DFT results

Calculations on monoclinic Na₂HoYS₄ (#10) with r2SCAN meta-GGA yield a VB1–VB2 splitting of 0.00 eV.
Calculations on triclinic C₂₁H₁₄N₂OS (#2) with r2SCAN+rVV10 yield a VB1–VB2 splitting of 0.10 eV.
With r2SCAN meta-GGA, we obtain for monoclinic K₂PbHgO₄ (#10) a VB1–VB2 splitting of 0.35 eV.
With r2SCAN meta-GGA, we obtain for monoclinic Ca₂HfZrN₄ (#10) a VB1–VB2 splitting of 0.00 eV.
With r2SCAN+rVV10, we obtain for orthorhombic Fr₂NaAlP₂ (#72) a VB1–VB2 splitting of 0.20 eV.
Calculations on BaCu2GeSe4 (I222) with r2SCAN+rVV10 yield a VB1–VB2 splitting of 1.30 eV.
Calculations on monoclinic C₆H₈CdN₆O₆ (#14) with r2SCAN+rVV10 yield a VB1–VB2 splitting of 0.00 eV.
Calculations on monoclinic KBeAcF₆ (#11) with r2SCAN meta-GGA yield a VB1–VB2 splitting of 0.00 eV.
Calculations on trigonal SrCaMgCl₆ (#163) with r2SCAN+rVV10 yield a VB1–VB2 splitting of 0.00 eV.
With r2SCAN+rVV10, we obtain for trigonal K₂HfSb₂O₆ (#164) a VB1–VB2 splitting of 0.48 eV.
With r2SCAN+rVV10, we obtain for monoclinic Li₂PbThSe₄ (#10) a VB1–VB2 splitting of 0.58 eV.
With r2SCAN+rVV10, we obtain for triclinic C₁₈H₁₄N₂O₄ (#2) a VB1–VB2 splitting of 0.01 eV.
Calculations on tetragonal BiAlO₃ (#140) with r2SCAN meta-GGA yield a VB1–VB2 splitting of 0.25 eV.
Calculations on monoclinic AuSbS₂ (#15) with r2SCAN+rVV10 yield a VB1–VB2 splitting of 0.09 eV.
Calculations on alpha-CsCl with r2SCAN+rVV10 yield a VB1–VB2 splitting of 0.00 eV.
With r2SCAN+rVV10, we obtain for BaSe2 (C2/c) a VB1–VB2 splitting of 0.18 eV.
Calculations on rhombohedral TlAcI (#166) with r2SCAN+rVV10 yield a VB1–VB2 splitting of 0.29 eV.
Calculations on orthorhombic BaLuAgSe₃ (#63) with r2SCAN+rVV10 yield a VB1–VB2 splitting of 0.01 eV.
Calculations on rhombohedral Li₃YTe₃ (#148) with r2SCAN+rVV10 yield a VB1–VB2 splitting of 0.09 eV.
With r2SCAN meta-GGA, we obtain for cubic FrY₃F₁₀ (#225) a VB1–VB2 splitting of 0.00 eV.
Calculations on triclinic C₁₄H₈Cd₃N₁₀S₆ (#2) with r2SCAN+rVV10 yield a VB1–VB2 splitting of 0.01 eV.
Calculations on tetragonal NaLiIn₂Te₄ (#82) with r2SCAN+rVV10 yield a VB1–VB2 splitting of 0.08 eV.
Calculations on triclinic AgZn₃InS₅ (#1) with r2SCAN meta-GGA yield a VB1–VB2 splitting of 0.01 eV.
Calculations on monoclinic RhV₃O₉ (#15) with r2SCAN meta-GGA yield a VB1–VB2 splitting of 0.06 eV.